With r2SCAN, we obtain for V3Rh5 [Amm2] a modulus of rigidity of 117 GPa, a Young's modulus E of 303 GPa, a Poisson ratio of 0.30, a D_calc of 10.3 g/cc, a K of 253 GPa and a universal anisotropy index A^U of 0.22.
Calculations on Mg3NiO4 [R-3m] with r2SCAN+U yield a modulus of rigidity of 128 GPa and a Young's modulus E of 310 GPa.
Calculations on RhIrP [Fm-3m] with r2SCAN yield a modulus of rigidity of 100 GPa and a Young's modulus E of 268 GPa.
Calculations on SrCdHf2N4 [R-3m] with r2SCAN+rVV10 yield a modulus of rigidity of 88 GPa and a Young's modulus E of 227 GPa.
Calculations on AgGaI4 [I-4] with r2SCAN+rVV10 yield a modulus of rigidity of 6 GPa and a Young's modulus E of 16 GPa.
With r2SCAN+rVV10, we obtain for Zn4Sb2Te3 [P-4m2] a modulus of rigidity of 22 GPa and a Young's modulus E of 56 GPa.
Calculations on MgBeSe₂ [I-42d] with r2SCAN+rVV10 yield a modulus of rigidity of 30 GPa and a Young's modulus E of 77 GPa.
With r2SCAN, we obtain for La₂Ir₄PtGe₃ [P-4m2] a modulus of rigidity of 43.6 GPa, a Young's modulus E of 120 GPa, a Poisson ratio of 0.38, a D_calc of 12.8 g/cc, a K of 166 GPa and a universal anisotropy index A^U of 0.24.
Calculations on NiF₃ [R-3] with r2SCAN+U yield a modulus of rigidity of 45.2 GPa, a Young's modulus E of 107 GPa, a Poisson ratio of 0.19, a D_calc of 4.48 g/cc, a K of 52.7 GPa and a universal anisotropy index A^U of 2.1.
With r2SCAN+U, we obtain for K₃Fe₂O₄ [Fdd2] a modulus of rigidity of 32.9 GPa, a Young's modulus E of 84.9 GPa, a Poisson ratio of 0.29, a D_calc of 3.39 g/cc, a K of 66.9 GPa and a universal anisotropy index A^U of 0.05.
Calculations on Y6MgTe8 [Fm-3m] with r2SCAN+rVV10 yield a modulus of rigidity of 32.2 GPa, a Young's modulus E of 81.7 GPa, a Poisson ratio of 0.27, a D_calc of 5.73 g/cc, a K of 58.9 GPa and a universal anisotropy index A^U of 2.0.
With r2SCAN+U+rVV10, we obtain for Rb₂MnBr₄ [I4/mmm] a modulus of rigidity of 8.5 GPa, a Young's modulus E of 22.5 GPa, a Poisson ratio of 0.32, a D_calc of 3.82 g/cc, a K of 21.0 GPa and a universal anisotropy index A^U of 1.6.